Within r2SCAN, Zn2Ca in P63/mmc is found to have a ρa(300 K) of 24 micro-ohm cm and a ρc(300 K) of 22 micro-ohm cm.
Within PBEsol+SOC, Sc5Bi4Se in I4/mmm is found to have a ρa(300 K) of 63 micro-ohm cm and a ρc(300 K) of 91 micro-ohm cm.
Within PBEsol+SOC, ZnY4Te3 in Cmmm is found to have a ρa(300 K) of 35 micro-ohm cm, a ρ (I ∥ b) at 300 K of 44 micro-ohm cm and a ρc(300 K) of 56 micro-ohm cm.
Within r2SCAN, KHg2-type Al2Sr is found to have a ρa(300 K) of 17 micro-ohm cm, a ρ (I ∥ b) at 300 K of 48 micro-ohm cm and a ρc(300 K) of 35 micro-ohm cm.
Within r2SCAN, Sr2MgZn7 in P-4m2 is found to have a ρa(300 K) of 18 micro-ohm cm and a ρc(300 K) of 28 micro-ohm cm.
Al9NiCa in P63/mmc was studied in r2SCAN, where its ρa(300 K) equals 18 micro-ohm cm and its ρc(300 K) equals 14 micro-ohm cm.
Within PBEsol+SOC, Zn2Au2Pd in R-3m is found to have a ρa(300 K) of 7.3 micro-ohm cm and a ρc(300 K) of 14 micro-ohm cm.
V3CP in Cmcm was studied in r2SCAN, where its ρa(300 K) equals 57 micro-ohm cm, its ρ (I ∥ b) at 300 K equals 93 micro-ohm cm and its ρc(300 K) equals 35 micro-ohm cm.